Simulation summary

## Cd5Se4Te (I4/mmm)
PBEsol results
unit cell volume: 467.2 Å³
number of formula units Z: 2

## CuIn3Sb2S2 (P-4m2)
SG4 results
cell volume (Z = 1): 215.4 Å³
volume per atom: 26.93 Å³

## Co2NiSi6 (P-3m1)
MACE-MPA-0 (machine-learned potential) results
unit-cell volume (Z = 1): 117.7 Å³

## CaNiPaS4 (P21/m)
r2SCAN results
cell volume: 277.3 Å³
number of atoms in the cell: 14
volume per atom: 19.81 Å³